Calculated properties

Task: estimate the DFT (r2SCAN) result for Mg3Ni4In2 (P-3m1).
Answer: convex hull distance ΔE_hull 52 meV/atom, energy of cohesion 3.32 eV per atom, density of states at the Fermi energy 0.53 per eV per atom, band value of the electronic specific heat coefficient 11.25 mJ/(mol K²) and density 6.66 g/cm^3